Compound; Symmetry; System; Method; Remark; Result
CaLaPtGe2; C2/m; -; r2SCAN; -; "interband ε2 (3 eV) 10; interband ε2 (5 eV) 8.0"
CO2; P42/mnm; at 0.5 GPa; HSE12s; -; calculated band gap 8.73 eV
SrIn2P2; R-3m; -; HSE06 + SOC; -; "undoped Seebeck coefficient (600 K) -180 μV/K; undoped Seebeck coefficient (900 K) -79 μV/K"
monoclinic SiAs; C2/m; interstitial H; r²SCAN+rVV10 with HSE06 band edges; -; "transition level above valence band (+1/-1) 0.71 eV; transition level below conduction band (+1/-1) 0.82 eV"
SrTi0.5Zr0.5O3/PbSnO3 heterojunction, (001) orientation, at the in-plane lattice constant of PbSnO3; -; -; a dielectric-dependent hybrid + SOC; this method failed a lab check: barrier for electrons; electron barrier from the first layer into the second -0.705 eV
FrV(PO4)2; C2/m; -; r²SCAN+U; "has imaginary modes; without LO-TO splitting"; highest zone-center phonon frequency 1238 cm-1
amorphous Ge40Sb21Te39; -; -; r²SCAN with HSE06's shift; a learned potential made the glass; refractive index at 1550 nm 4.880
theta-Al2O3; -; Hf_Al-H_i complex; PBE0; -; "binding energy (positive if they attract) (Hf_Al(+1) + H_i(+1) → Hf_Al–H_i(+2)) -0.55 eV; binding energy (positive if they attract) (Hf_Al(+1) + H_i(-1) → Hf_Al–H_i(0)) 1.28 eV; binding energy (positive if they attract) (Hf_Al(0) + H_i(-1) → Hf_Al–H_i(-1)) 0.79 eV; binding energy (positive if they attract) (Hf_Al(-1) + H_i(-1) → Hf_Al–H_i(-2)) 0.10 eV"
La2Ir4Sb3As; P-4m2; -; r2SCAN; -; "states at the Fermi level per eV per atom of its element (La 5d) 0.54; states at the Fermi level per eV per atom of its element (La 4f) 0.11; states at the Fermi level per eV per atom of its element (Ir 5d) 0.59; states at the Fermi level per eV per atom of its element (Sb 5s) 0.026; states at the Fermi level per eV per atom of its element (Sb 5p) 0.30; states at the Fermi level per eV per atom of its element (As 4s) 0.056"
Rb3NdAc2Te6; C2/m; -; r²SCAN+rVV10; 4f levels left out; "energy above hull 4 meV/atom; density 5.39 g/cm³"
GdZnSi3; Cmmm; gap: HSE06, wavelength: 193, period: 100, width: 30, height: 150; Meep, on r²SCAN+rVV10; -; "wire-grid extinction ratio at 193 nm 13.8 dB; wire-grid transmittance at 193 nm 31 %"
Nb11Mo; Immm; -; HSE12s; -; density of states within about 0.4 eV of the Fermi level 1.052 states/eV per atom
Zr2W2N3; C2/m; -; HISS; -; calculated band gap 0.00 eV
CuAu-I GaAlAs2; -; holes; PBEsol on HSE06 bands + SOC; -; "drift mobility at 300 K (a) 260 cm²/(V s); drift mobility at 300 K (c) 250 cm²/(V s)"
CaFe4O6; Cmcm; -; r²SCAN+U; -; "elastic constant (C11) 296 GPa; elastic constant (C12) 119 GPa; elastic constant (C13) 117 GPa; elastic constant (C22) 244 GPa; elastic constant (C23) 117 GPa; elastic constant (C33) 276 GPa"
α-quartz SiO2; -; interstitial C (C_i) diffusion, net charge 0; r2SCAN; "The r2SCAN search in 72 sites also met a path whose top is at only about 2.5 eV; The lowest form's or the saddle's largest moves, in the smaller cell and then in HSE06, add up to over 0.8 Å, so HSE06's value is less sure; this method missed its lab check"; migration barrier (in all three dimensions) 3.36 eV
W3Mo; Immm; -; r2SCAN; -; "shear modulus 153 GPa; Young's modulus 393 GPa; Poisson ratio 0.29; density 17 g/cm³; hydrostatic bulk modulus 309 GPa; universal anisotropy index 0.05"
HfAu2Zn; P4/mmm; -; r2SCAN; -; "field gradient's asymmetry (Hf) 0.00; field gradient Vzz (Zn) 0.22 ×10²¹ V/m²; field gradient's asymmetry (Zn) 0.00"
MgMn2Hg2Te5; Imm2; using the MgCd2Hg2Te5 cell parameters; PBEsol; -; largest spin moment on one atom 4.410 μB
CdB3O3(OH)5·H2O; P-1; -; HSE06; -; calculated band gap 6.39 eV
HfPtCuAl; F-43m; -; r2SCAN; metallic, and in good metals electrons carry most of the heat; "bulk over shear modulus 5.05; longitudinal sound speed 4.24 km/s; transverse sound speed 1.68 km/s; mean sound speed 1.90 km/s; Debye temperature 226 K; minimum lattice thermal conductivity 0.68 W/(m K)"
cassiterite (SnO2); -; Ga_Sn-Zn_Sn complex; r2SCAN; the host may rearrange around Ga_Sn–Zn_Sn(-1); transition level above valence band (-1/-2) 0.56 eV
RbAgGa2Cl8; P-3; -; r²SCAN + SOC; -; r2SCAN gap with the coupling 3.56 eV
BiTaO4; P-1; -; r2SCAN; -; "mean electronic relative permittivity 5.578; long-wavelength refractive index (mean over directions) 2.362"